Computed values

formula & symmetry & case & method & result \\
\hline
Sc3Hf2AlRh6 & Immm & -3.6% biaxial strain in the (010) plane, other dimensions held & PBEsol & density of states within about 0.4 eV of the Fermi level 0.587 states/eV per atom; energy relative to the unstrained cell 50.30 meV/atom; mean in-plane stress, positive in tension -14.95 GPa \\
LaPt$_{2}$Zn$_{2}$ & #123 & - & r²SCAN & density of states within about 0.4 eV of the Fermi level 0.451 states/eV per atom \\
Sc$_{4}$CNO$_{2}$ & #139 & neutral oxygen vacancy, 40-atom supercell & HSE06 & density of states within about 0.4 eV of the Fermi level 0.173 states/eV per atom \\
4H-Ag & P63/mmc & Zn substituting for Ag (site 2 of 2), 1 in 36 & PBEsol & density of states within about 0.4 eV of the Fermi level 0.261 states/eV per atom \\